Computed values

| Crystal | Space group | Case | Theory | Remark | Result | expt. |
|---|---|---|---|---|---|---|
| film of orthorhombic Hf3AlN (001) on hexagonal AlN (10-10) | - | - | r²SCAN+rVV10 | this method failed a lab check: work of separation | work of interfacial separation 2.39 J/m² | - |
| RbCdP | P4/nmm | - | r2SCAN meta-GGA | - | minimum optical phonon frequency ω_min at the Γ point (imaginary modes negative) 71.22 cm⁻¹; Tr(κL)/3 at room temperature 2.639 W/(m·K); phonon thermal conductivity κph in the plane normal to c at room temperature 3.235 W/(m·K); c-axis phonon thermal conductivity κph at room temperature 1.445 W/(m·K); isotropic average of the lattice thermal conductivity tensor at room temperature in the absence of isotopic disorder 2.679 W/(m·K) | - |
| Sr3Zr2Ti(BO3)6 | P-1 | - | a fit to the RPA's screening (on r²SCAN's bands) | - | inverse screening length 1.40 Å⁻¹ | - |
| BaPbSi2O6 | Cmcm | holes | HSE06 + SOC | - | peak thermoelectric power factor per relaxation time at room temperature 14 ×10¹⁰ W/(m K² s); peak thermoelectric power factor per relaxation time at 600 K 26 ×10¹⁰ W/(m K² s); peak thermoelectric power factor per relaxation time at 900 K 33 ×10¹⁰ W/(m K² s) | - |
| BaIn2P2 | P6_3/mmc, No. 194 | - | r²SCAN+rVV10 | - | Ba 5p orbital occupancy per atom 6.0; DOS-weighted average of E − E_VBM over occupied Ba 5p states -13.89 eV; In 5s orbital occupancy per atom 1.1; DOS-weighted average of E − E_VBM over occupied In 5s states -6.22 eV; In 5p orbital occupancy per atom 1.8; P 3p orbital occupancy per atom 4.2 | - |
| TaNb2HfN4 | Pmm2 | - | TM | - | average volume per atom 11.0 A^3/atom | - |
| C22H20B2F8N4 | P-1 | - | r²SCAN+rVV10 | - | EFG tensor eigenvalue Vzz for B 0.071 ×10²¹ V/m²; asymmetry parameter η of the B EFG tensor 0.26; abs(CQ) for B 0.070 MHz; max. NQR freq. (B) 0.035 MHz | - |
| La2MgIr2 | P4/mbm | - | r2SCAN meta-GGA | - | D(EF) with spin-orbit interaction 0.22 per eV per atom; cohesive energy including spin-orbit coupling 5.01 eV/atom | - |
| ZnO (0001) with an AgZn overlayer | - | - | r2SCAN meta-GGA | - | interfacial energy 1.13 J/m² | - |
| Sn2SeS | Pmn21 | electrons | HSE06 + SOC | - | Seebeck coefficient (1e+18 cm⁻³ doping, 600 K) -478 uV/K; Seebeck coefficient (1e+19 cm⁻³ doping, 600 K) -285 uV/K; Seebeck coefficient (1e+20 cm⁻³ doping, 600 K) -141 uV/K; Seebeck coefficient (1e+21 cm⁻³ doping, 600 K) -74 uV/K | - |
| InGaSn4 | Immm | - | r2SCAN meta-GGA | - | bare intraband plasma frequency ħω_p 8.62 eV; minimum unscreened plasma energy over polarizations 8.48 eV; lowest bulk plasmon energy 13.03 eV; plasmonic quality factor −ε1/ε2 at 633 nm 1.5; total solar absorptance of an opaque surface 14 %; visible light transmittance of a 10 nm film 11 % | - |
| half-Heusler LiAlSn | - | - | r2SCAN meta-GGA | - | E(VB) − E(VB−1) 0.00 eV | - |
| ScZr2N3 | Immm, No. 71 | - | r2SCAN meta-GGA | - | ρ (I ∥ a) at room temperature 12 μΩ·cm; ρ (I ∥ b) at room temperature 12 μΩ·cm; ρc(300 K) 16 μΩ·cm | - |
| RbB2NbO6 | R-3 | on the lattice of KB2NbO6 | DFT (PBEsol) | - | minimum optical phonon frequency ω_min at the Γ point (imaginary modes negative) 94.65 cm⁻¹; average ε∞ 3.752; n_avg (long-wavelength limit, mean over directions) 1.937; birefringence Δn (ne − no) -0.342 | unstrained RbB2NbO6 (phase not stated): refractive index 1.757 (at 589 nm, least principal value) |
| Pm-3m ScPd3(100) on Pm-3m SrTiO3(100) | - | - | r²SCAN+rVV10 with HSE06 band edges | this method failed a lab check: a barrier's change between two metals on one substrate | Schottky barrier Φn 0.168 eV; Schottky barrier Φp 3.17 eV | - |
| CoPtCl6 | C2/c, No. 15 | - | r²SCAN+U+rVV10 | - | me* along c 3.2 m_0; me* along a 6.6 m_0; effective electron mass in the b direction 6.8 m_0 | - |
| GaN/a-Nd0.7Hf0.3O1.65 interface | - | - | dielectric-dependent PBE0 | a learned potential made the glass; 4f levels left out | calculated energy gap of the insulator 5.420 eV | - |
| HoPdAs | Pnma, No. 62 | - | r2SCAN meta-GGA | - | total solar absorptance of an opaque surface 55 %; visible light transmittance of a 10 nm film 24 %; hyperbolic spectral bandwidth Δ(ħω) 0.00 eV; mean imaginary part of the interband dielectric function from 800 to 2500 nm 10 | - |
| Ta3Mo | P21/m | - | r2SCAN meta-GGA | - | CIE 1976 lightness 77; CIELAB a* 0.00; color parameter b* 1; CIELAB chroma C* 1 | - |
| orthorhombic Si2N2O (100)/tetragonal Ca3BN3 (110) interface, lattice match 2 | - | - | r²SCAN+rVV10 with HSE06 band edges | - | valence band discontinuity ΔEv (positive if higher in Si2N2O) -2.99 eV; conduction band discontinuity ΔEc (positive if higher in Si2N2O) 2.37 eV | - |
| lutetium calcium oxyborate | Cm, No. 8 | electrons as charge carriers | HSE06 + SOC | - | Seebeck coefficient (1e+18 cm⁻³ doping, 600 K) -514 uV/K; Seebeck coefficient (1e+19 cm⁻³ doping, 600 K) -318 uV/K; Seebeck coefficient (1e+20 cm⁻³ doping, 600 K) -141 uV/K; Seebeck coefficient (1e+21 cm⁻³ doping, 600 K) -39 uV/K | - |
| Na2YHgF8 | P-1, No. 2 | - | r²SCAN shifted to the HSE06 gap | - | index of refraction at 589 nm along a principal axis tilted 47° from b 1.56; index of refraction at 589 nm for light polarized 37° from the c-axis 1.88; index of refraction at 589 nm along a principal axis tilted 44° from b 2.12 | - |
| alpha-tin telluride | - | temp. 300 K | r²SCAN+rVV10 | These force constants put the top of the spectrum at 143 cm⁻¹, where frozen waves give 133, so the fit is doubtful | lattice thermal conductivity 2.5 W/(m·K); lattice thermal conductivity κ_pure of isotopically pure material 2.6 W/(m·K); κph with boundary scattering for 100 nm grains 2.3 W/(m·K); lattice thermal diffusivity αL 2.0 mm²/s; heat capacity at constant volume (Cv) 1.28 MJ/(m³ K); anharmonic phonon linewidth as a percentage of phonon frequency (weighted by heat capacity) 3.3 | SnTe (Fm-3m): thermal conductivity 9.1 W/(m K) (300 K) |
| Sc3Rh2In3 | P-62m, No. 189 | - | r2SCAN meta-GGA | - | shear modulus μ 42.4 GPa; Young's modulus 111 GPa; negative ratio of transverse to axial strain 0.31; density ρ 7.20 g/cc; bulk modulus of elasticity 98.2 GPa; universal elastic anisotropy index 0.37 | - |
| MgRuIn2 | Cmcm, No. 63 | - | r2SCAN meta-GGA | - | CIE 1976 lightness 75; CIELAB a* 7; color parameter b* 4; CIELAB chroma C* 7 | - |
| Ti3Co2Pd2As4 | Pm | - | r2SCAN meta-GGA | - | average volume per atom 15.5 A^3/atom | - |
| Nb4AlSnC2 | P-6m2, No. 187 | - | r2SCAN meta-GGA | - | Nb 4d contribution to N(EF) in states per eV per Nb atom 0.70; Al 3p contribution to N(EF) in states per eV per Al atom 0.13; Sn 5s contribution to N(EF) in states per eV per Sn atom 0.13; Sn 5p contribution to N(EF) in states per eV per Sn atom 0.20; C 2p contribution to N(EF) in states per eV per C atom 0.097 | - |
| Ag2CdO4 | I41/amd | - | r2SCAN meta-GGA | - | ΔEf -0.36 eV/atom | - |
| AlVO3 | R-3, No. 148 | - | r²SCAN+U+rVV10 | - | average volume per atom 9.3 A^3/atom | - |
| non-crystalline Te–O (33.3 at.% Te and 66.7 at.% O) | - | - | r²SCAN+rVV10 | a learned potential made the glass | ion-clamped dielectric constant 4.76; εs 26.4 | - |
| K3B6O10Cl | R3m | at 600 K | r2SCAN meta-GGA | - | upper cut-off frequency enclosing 50% of the integrated spectral thermal conductivity κ(ω) for 100 nm grains 143 cm⁻¹; upper cut-off frequency enclosing 90% of the integrated spectral thermal conductivity κ(ω) for 100 nm grains 800 cm⁻¹ | - |
| Pd2ZrIn | Fm-3m | - | RPBE | - | ΔEf -0.67 eV/atom | - |